{"compound": "LiNa2RbSe2", "space_group": "P4mm", "method": "r2SCAN meta-GGA", "conventional cell volume [Å³]": 167.7, "number of formula units Z": 1}
{"compound": "IrNbPtW", "space_group": "Pmm2", "method": "MACE-MPA-0 (machine-learned potential)", "conventional cell volume (Z = 1) [Å³]": 62.65, "volume per atom [Å³]": 15.66}
{"compound": "Hf2InN", "space_group": "R3m", "method": "HSE06 hybrid DFT", "conventional cell volume (hexagonal axes) [Å³]": 201.7, "number of atoms in the cell": 12, "volume per atom [Å³]": 16.81}
{"compound": "BrClH4Hg2N2", "space_group": "Pmm2", "method": "HSE06+D3", "conventional cell volume (10 atoms) [Å³]": 158.7}
{"compound": "BCu2InSeTe3", "space_group": "P1", "method": "HSE06 hybrid DFT", "conventional cell volume [Å³]": 197.5, "number of atoms in the cell": 8, "volume per atom [Å³]": 24.69}
{"compound": "CsRbTe", "space_group": "Pnma", "method": "r2SCAN meta-GGA", "conventional cell volume (12 atoms) [Å³]": 607.1, "volume per atom [Å³]": 50.59}
{"compound": "Hf4Nb4InGa", "space_group": "Cmmm", "method": "PET-OMat-S (machine-learned potential)", "conventional cell volume [Å³]": 397.3, "number of formula units Z": 2}
{"compound": "Cd3Ga2Li3Nb4O8", "space_group": "P-3m1", "method": "r2SCAN meta-GGA", "conventional cell volume (20 atoms) [Å³]": 251.6}
{"compound": "1T-tin(IV) sulfide", "method": "vdW-DF-cx", "conventional cell volume (3 atoms) [Å³]": 68.11}
{"compound": "Cu4LiNi7", "space_group": "Pmm2", "method": "DFT (PBEsol)", "conventional cell volume (Z = 1) [Å³]": 128.3}
{"compound": "PuOF (plutonium(III) oxyfluoride)", "space_group": "P4/nmm", "method": "r2SCAN meta-GGA", "conventional cell volume [Å³]": 90.42, "number of formula units Z": 2}
{"compound": "MgBePN3", "space_group": "Cm", "method": "PET-OMAD-S (machine-learned potential)", "conventional cell volume [Å³]": 227.7, "number of formula units Z": 4, "volume per atom [Å³]": 9.486}